When Fr5NaI6 in C2/m is calculated with r²SCAN+rVV10, the heat of formation is -1.62 eV per atom.
We ran r²SCAN+rVV10 on W2MoCl6 in Cmce and found that its heat of formation is -1.02 eV per atom.
When LaMn2C2 in Fddd is calculated with DFT-r2SCAN, the heat of formation is -0.15 eV per atom.
When YAu3 in Pmmn is calculated with PBE0, the heat of formation is -0.72 eV per atom.